rhombohedral CaBa4Te5 [R-3m]
functional: r2SCAN+rVV10
vibrational entropy (50 K): 92 J/(mol K)
vibrational entropy (100 K): 221 J/(mol K)
vibrational entropy (200 K): 381 J/(mol K)
vibrational entropy (298 K): 478 J/(mol K)
vibrational entropy (600 K): 651 J/(mol K)
vibrational entropy (1000 K): 778 J/(mol K)

monoclinic RuMgLaSrO6 [Pc]
functional: DFT (r2SCAN)
vibrational entropy (50 K): 14 J/(mol K)
vibrational entropy (100 K): 52 J/(mol K)
vibrational entropy (200 K): 137 J/(mol K)
vibrational entropy (298 K): 208 J/(mol K)
vibrational entropy (600 K): 361 J/(mol K)
vibrational entropy (1000 K): 483 J/(mol K)

TiFeP [Pnma]
functional: DFT (r2SCAN)
vibrational entropy (50 K): 2.1 J/(mol K)
vibrational entropy (100 K): 13.5 J/(mol K)
vibrational entropy (200 K): 43.2 J/(mol K)
vibrational entropy (298 K): 67.2 J/(mol K)
vibrational entropy (600 K): 115.5 J/(mol K)
vibrational entropy (1000 K): 153.0 J/(mol K)

orthorhombic BeHgTe2 [Pna2_1]
functional: r2SCAN+rVV10
vibrational entropy (50 K): 33.6 J/(mol K)
vibrational entropy (100 K): 71.2 J/(mol K)
vibrational entropy (200 K): 122.8 J/(mol K)
vibrational entropy (298 K): 158.0 J/(mol K)
vibrational entropy (600 K): 224.0 J/(mol K)
vibrational entropy (1000 K): 274.0 J/(mol K)

rhombohedral AlInZn3O6 [R3m]
functional: DFT (r2SCAN)
vibrational entropy (50 K): 13 J/(mol K)
vibrational entropy (100 K): 50 J/(mol K)
vibrational entropy (200 K): 133 J/(mol K)
vibrational entropy (298 K): 208 J/(mol K)
vibrational entropy (600 K): 373 J/(mol K)
vibrational entropy (1000 K): 506 J/(mol K)

β-platinum(IV) oxide (PtO2) [Pnnm]
functional: DFT (r2SCAN)
vibrational entropy (50 K): 2.1 J/(mol K)
vibrational entropy (100 K): 10.2 J/(mol K)
vibrational entropy (200 K): 29.7 J/(mol K)
vibrational entropy (298 K): 48.0 J/(mol K)
vibrational entropy (600 K): 90.6 J/(mol K)
vibrational entropy (1000 K): 126.3 J/(mol K)

orthorhombic iron monouranate (FeUO4) [Pca2_1]
functional: r2SCAN+U
vibrational entropy (50 K): 9.0 J/(mol K)
vibrational entropy (100 K): 33.6 J/(mol K)
vibrational entropy (200 K): 87.6 J/(mol K)
vibrational entropy (298 K): 132.6 J/(mol K)
vibrational entropy (600 K): 225.6 J/(mol K)
vibrational entropy (1000 K): 299.4 J/(mol K)

orthorhombic AgNa3O2 [Ibam]
functional: DFT (r2SCAN)
vibrational entropy (50 K): 10.8 J/(mol K)
vibrational entropy (100 K): 43.2 J/(mol K)
vibrational entropy (200 K): 108.6 J/(mol K)
vibrational entropy (298 K): 159.0 J/(mol K)
vibrational entropy (600 K): 256.8 J/(mol K)
vibrational entropy (1000 K): 331.8 J/(mol K)

cubic RuZrTe [F-43m]
functional: DFT (r2SCAN)
vibrational entropy (50 K): 6.9 J/(mol K)
vibrational entropy (100 K): 29.1 J/(mol K)
vibrational entropy (200 K): 69.3 J/(mol K)
vibrational entropy (298 K): 96.6 J/(mol K)
vibrational entropy (600 K): 147.3 J/(mol K)
vibrational entropy (1000 K): 185.1 J/(mol K)

tetragonal Au2Y [I4/mmm]
functional: DFT (r2SCAN)
vibrational entropy (50 K): 27.0 J/(mol K)
vibrational entropy (100 K): 63.6 J/(mol K)
vibrational entropy (200 K): 110.4 J/(mol K)
vibrational entropy (298 K): 139.2 J/(mol K)
vibrational entropy (600 K): 190.8 J/(mol K)
vibrational entropy (1000 K): 228.9 J/(mol K)

triclinic strontium diselenite (SrSe2O5) [P-1]
functional: DFT (r2SCAN)
vibrational entropy (50 K): 20.8 J/(mol K)
vibrational entropy (100 K): 63.2 J/(mol K)
vibrational entropy (200 K): 137.6 J/(mol K)
vibrational entropy (298 K): 195.2 J/(mol K)
vibrational entropy (600 K): 315.2 J/(mol K)
vibrational entropy (1000 K): 412.0 J/(mol K)

hexagonal SnPt2Y [P6_3/mmc]
functional: DFT (r2SCAN)
vibrational entropy (50 K): 24.0 J/(mol K)
vibrational entropy (100 K): 68.0 J/(mol K)
vibrational entropy (200 K): 128.4 J/(mol K)
vibrational entropy (298 K): 166.4 J/(mol K)
vibrational entropy (600 K): 235.2 J/(mol K)
vibrational entropy (1000 K): 286.0 J/(mol K)

BaCo2Si2O7 [C2/c]
functional: r2SCAN+U
vibrational entropy (50 K): 22 J/(mol K)
vibrational entropy (100 K): 70 J/(mol K)
vibrational entropy (200 K): 161 J/(mol K)
vibrational entropy (298 K): 236 J/(mol K)
vibrational entropy (600 K): 407 J/(mol K)
vibrational entropy (1000 K): 548 J/(mol K)

low-temperature tetragonal (LTT) NiNd2O4
functional: r2SCAN+U
vibrational entropy (50 K): 12.6 J/(mol K)
vibrational entropy (100 K): 44.8 J/(mol K)
vibrational entropy (200 K): 111.3 J/(mol K)
vibrational entropy (298 K): 164.5 J/(mol K)
vibrational entropy (600 K): 274.4 J/(mol K)
vibrational entropy (1000 K): 360.5 J/(mol K)

tetragonal Au3SrGe [P4/nmm]
functional: DFT (r2SCAN)
vibrational entropy (50 K): 64.5 J/(mol K)
vibrational entropy (100 K): 127.5 J/(mol K)
vibrational entropy (200 K): 205.5 J/(mol K)
vibrational entropy (298 K): 254.0 J/(mol K)
vibrational entropy (600 K): 340.0 J/(mol K)
vibrational entropy (1000 K): 403.5 J/(mol K)

B2 FeV
functional: DFT (r2SCAN)
vibrational entropy (50 K): 2.0 J/(mol K)
vibrational entropy (100 K): 12.6 J/(mol K)
vibrational entropy (200 K): 36.2 J/(mol K)
vibrational entropy (298 K): 53.6 J/(mol K)
vibrational entropy (600 K): 87.0 J/(mol K)
vibrational entropy (1000 K): 112.0 J/(mol K)

BaTa2F12 [P1]
functional: DFT (r2SCAN)
vibrational entropy (50 K): 74 J/(mol K)
vibrational entropy (100 K): 165 J/(mol K)
vibrational entropy (200 K): 316 J/(mol K)
vibrational entropy (298 K): 430 J/(mol K)
vibrational entropy (600 K): 664 J/(mol K)
vibrational entropy (1000 K): 849 J/(mol K)

trigonal TiZnTeO6 [P-31c]
functional: DFT (r2SCAN)
vibrational entropy (50 K): 10.8 J/(mol K)
vibrational entropy (100 K): 39.6 J/(mol K)
vibrational entropy (200 K): 103.5 J/(mol K)
vibrational entropy (298 K): 162.0 J/(mol K)
vibrational entropy (600 K): 293.4 J/(mol K)
vibrational entropy (1000 K): 401.4 J/(mol K)

triclinic C20H20CoN2O8 [P-1]
functional: r2SCAN+rVV10
vibrational entropy (50 K): 51 J/(mol K)
vibrational entropy (100 K): 143 J/(mol K)
vibrational entropy (200 K): 321 J/(mol K)
vibrational entropy (298 K): 484 J/(mol K)
vibrational entropy (600 K): 933 J/(mol K)
vibrational entropy (1000 K): 1392 J/(mol K)

rhombohedral BTe [R-3m]
functional: r2SCAN+rVV10
vibrational entropy (50 K): 4.8 J/(mol K)
vibrational entropy (100 K): 15.2 J/(mol K)
vibrational entropy (200 K): 32.6 J/(mol K)
vibrational entropy (298 K): 46.6 J/(mol K)
vibrational entropy (600 K): 76.2 J/(mol K)
vibrational entropy (1000 K): 100.4 J/(mol K)

orthorhombic AuBiO3 [Pnma]
functional: r2SCAN+rVV10
vibrational entropy (50 K): 16.0 J/(mol K)
vibrational entropy (100 K): 42.5 J/(mol K)
vibrational entropy (200 K): 89.0 J/(mol K)
vibrational entropy (298 K): 126.0 J/(mol K)
vibrational entropy (600 K): 203.0 J/(mol K)
vibrational entropy (1000 K): 264.5 J/(mol K)

rhombohedral Fe3Ti2Sb2 [R3m]
functional: DFT (r2SCAN)
vibrational entropy (50 K): 10.5 J/(mol K)
vibrational entropy (100 K): 50.4 J/(mol K)
vibrational entropy (200 K): 134.4 J/(mol K)
vibrational entropy (298 K): 196.0 J/(mol K)
vibrational entropy (600 K): 312.2 J/(mol K)
vibrational entropy (1000 K): 400.4 J/(mol K)

monoclinic NaLiNiPO4F [P2_1/c]
functional: r2SCAN+U
vibrational entropy (50 K): 7.2 J/(mol K)
vibrational entropy (100 K): 36.0 J/(mol K)
vibrational entropy (200 K): 103.5 J/(mol K)
vibrational entropy (298 K): 161.1 J/(mol K)
vibrational entropy (600 K): 288.9 J/(mol K)
vibrational entropy (1000 K): 396.0 J/(mol K)

monoclinic Ir3RuCa2Ba6O18 [Cm]
functional: DFT (r2SCAN)
vibrational entropy (50 K): 93 J/(mol K)
vibrational entropy (100 K): 261 J/(mol K)
vibrational entropy (200 K): 555 J/(mol K)
vibrational entropy (298 K): 780 J/(mol K)
vibrational entropy (600 K): 1248 J/(mol K)
vibrational entropy (1000 K): 1617 J/(mol K)

rhombohedral SnIn4MnS8 [R3m]
functional: DFT (r2SCAN)
vibrational entropy (50 K): 57 J/(mol K)
vibrational entropy (100 K): 164 J/(mol K)
vibrational entropy (200 K): 343 J/(mol K)
vibrational entropy (298 K): 469 J/(mol K)
vibrational entropy (600 K): 703 J/(mol K)
vibrational entropy (1000 K): 879 J/(mol K)

monoclinic UCa2K3O6 [C2/m]
functional: r2SCAN+U
vibrational entropy (50 K): 19 J/(mol K)
vibrational entropy (100 K): 76 J/(mol K)
vibrational entropy (200 K): 197 J/(mol K)
vibrational entropy (298 K): 293 J/(mol K)
vibrational entropy (600 K): 486 J/(mol K)
vibrational entropy (1000 K): 635 J/(mol K)

Zr2Si [I4/mcm]
functional: DFT (r2SCAN)
vibrational entropy (50 K): 3.9 J/(mol K)
vibrational entropy (100 K): 20.7 J/(mol K)
vibrational entropy (200 K): 56.1 J/(mol K)
vibrational entropy (298 K): 81.9 J/(mol K)
vibrational entropy (600 K): 131.7 J/(mol K)
vibrational entropy (1000 K): 169.2 J/(mol K)

orthorhombic silver(I) selenide (Ag2Se) [Pnma]
functional: DFT (r2SCAN)
vibrational entropy (50 K): 32.7 J/(mol K)
vibrational entropy (100 K): 71.1 J/(mol K)
vibrational entropy (200 K): 118.8 J/(mol K)
vibrational entropy (298 K): 147.6 J/(mol K)
vibrational entropy (600 K): 199.5 J/(mol K)
vibrational entropy (1000 K): 237.6 J/(mol K)
observed: Ag2Se (P212121): standard entropy 150.3 J/(mol K) (298 K)

monoclinic SrLiC3O3N3 [C2/c]
functional: DFT (r2SCAN)
vibrational entropy (50 K): 11 J/(mol K)
vibrational entropy (100 K): 42 J/(mol K)
vibrational entropy (200 K): 103 J/(mol K)
vibrational entropy (298 K): 156 J/(mol K)
vibrational entropy (600 K): 284 J/(mol K)
vibrational entropy (1000 K): 403 J/(mol K)

trigonal TiGeMoO6 [P-31c]
functional: r2SCAN+U
vibrational entropy (50 K): 5.4 J/(mol K)
vibrational entropy (100 K): 25.2 J/(mol K)
vibrational entropy (200 K): 84.6 J/(mol K)
vibrational entropy (298 K): 142.2 J/(mol K)
vibrational entropy (600 K): 274.5 J/(mol K)
vibrational entropy (1000 K): 383.4 J/(mol K)

Hg2Ni2OF6 [Fd-3m]
functional: r2SCAN+U
vibrational entropy (50 K): 30 J/(mol K)
vibrational entropy (100 K): 89 J/(mol K)
vibrational entropy (200 K): 204 J/(mol K)
vibrational entropy (298 K): 293 J/(mol K)
vibrational entropy (600 K): 469 J/(mol K)
vibrational entropy (1000 K): 606 J/(mol K)

tetragonal CoSr2O2Cl2 [I4/mmm]
functional: r2SCAN+U
vibrational entropy (50 K): 16.1 J/(mol K)
vibrational entropy (100 K): 62.3 J/(mol K)
vibrational entropy (200 K): 145.6 J/(mol K)
vibrational entropy (298 K): 205.1 J/(mol K)
vibrational entropy (600 K): 320.6 J/(mol K)
vibrational entropy (1000 K): 408.1 J/(mol K)